| formula | space group | functional | result |
|---|---|---|---|
| Se3 Te1 | R-3c | AM05+SOC | unit-cell volume (hexagonal axes, 24 atoms) 569.9 Å³ |
| Al2 Mg1 Se2 Te2 | C2 | PBEsol | cell volume (14 atoms) 397.0 Å³ |
| Zn4S3Cl2 | Pmn21 | r²SCAN+rVV10 | unit cell volume 375.1 Å³; number of formula units Z 2 |
| Au1 In1 Se2 | R-3m | PBEsol | unit cell volume (hexagonal axes, 12 atoms) 327.4 Å³; volume per atom 27.28 Å³ |